hexagonal RhSrAs (P6₃/mmc) was studied in DFT (PBEsol), where its unit cell volume (6 atoms) equals 135.0 Å³.
orthorhombic NbKS₃ (Cmcm) was studied in HSEsol, where its unit cell volume equals 531.2 Å³ and its number of atoms in the cell equals 20.
Within r²SCAN+D3(BJ), Hf2TaS3Se3 (R3) is found to have a unit cell volume (hexagonal axes) of 607.7 Å³ and a number of atoms in the cell of 27.
Within r²SCAN+rVV10, Rb3NpV2Se6 (C2/m) is found to have a unit cell volume (Z = 2) of 643.9 Å³ and a volume per atom of 26.83 Å³.
monoclinic BeSrBaAs₂ (Cm) was studied in HSE06 hybrid DFT, where its unit cell volume (20 atoms) equals 574.4 Å³.
hexagonal SnBaGe₃O₉ (P6̄c2) was studied in r2SCAN meta-GGA, where its unit cell volume equals 428.1 Å³ and its number of atoms in the cell equals 28.
Within r²SCAN-L, CsCl-type ZrRu is found to have a unit cell volume of 34.98 Å³ and a number of formula units Z of 1.
Within r2SCAN meta-GGA, orthorhombic V₂WSi₆ (C222) is found to have a unit cell volume of 230.8 Å³, a number of formula units Z of 2 and a volume per atom of 12.82 Å³.
Within SevenNet-l3i5 (machine-learned potential), cubic NbP (F4̄3m) is found to have a unit cell volume (Z = 4) of 171.7 Å³.
Sr2TiSnO6 (I4/m) was studied in SOGGA, where its unit cell volume equals 249.2 Å³, its number of atoms in the cell equals 20 and its volume per atom equals 12.46 Å³.
CdZn5Te6 (C222) was studied in MACE-MPA-0 (machine-learned potential), where its unit cell volume equals 658.5 Å³, its number of atoms in the cell equals 24 and its volume per atom equals 27.44 Å³.
monoclinic In₂ZnSe₄ (Cm) was studied in MACE-MPA-0+D3(BJ) (machine-learned potential), where its unit cell volume equals 374.0 Å³ and its number of formula units Z equals 2.
monoclinic PtSrBaI (P2₁/m) was studied in r2SCAN meta-GGA, where its unit cell volume equals 283.3 Å³, its number of atoms in the cell equals 8 and its volume per atom equals 35.41 Å³.
AuAl (P63/mcm) was studied in EAM (force field), where its unit cell volume equals 233.8 Å³, its number of formula units Z equals 6 and its volume per atom equals 19.48 Å³.
Within optB88-vdW, cubic NbN is found to have a unit cell volume (Z = 4) of 86.83 Å³ and a volume per atom of 10.85 Å³.
Within rev-vdW-DF2, Lu2O2Se (P63/mmc) is found to have a unit cell volume (Z = 2) of 162.8 Å³.
Within r2SCAN meta-GGA, orthorhombic ordered Nb₀.₅Ta₂.₅ZrSi₂ (Cmm2) is found to have a unit cell volume (24 atoms) of 402.4 Å³.
cubic RaO (F4̄3m) was studied in PET-MAD-S 1.6 (machine-learned potential), where its unit cell volume (Z = 4) equals 229.1 Å³ and its volume per atom equals 28.64 Å³.
Be32Se31S (P-43m) was studied in r2SCAN meta-GGA, where its unit cell volume (64 atoms) equals 1098 Å³.
tetragonal Zr₂N₂O (I4/mmm) was studied in DFT (PBEsol) (remark: doubtful: it relaxed to a cell whose proportions differ from the given one's by over 8%), where its unit cell volume equals 175.3 Å³ and its number of formula units Z equals 2.
Within vdW-DF-cx, delta-TaN (Fm-3m) is found to have a unit cell volume of 84.32 Å³, a number of atoms in the cell of 8 and a volume per atom of 10.54 Å³.
Within DFT (PBEsol), delafossite InAgO₂ is found to have a unit cell volume (hexagonal axes) of 174.9 Å³ and a number of formula units Z of 3.
Within r2SCAN meta-GGA, hexagonal Al₃PdIr₂Ti₃ (P6̄2m) is found to have a unit cell volume (9 atoms) of 137.4 Å³.
Within GFN1-xTB (tight binding), Ru11Rh (Pmm2) is found to have a unit cell volume of 169.0 Å³, a number of atoms in the cell of 12 and a volume per atom of 14.09 Å³.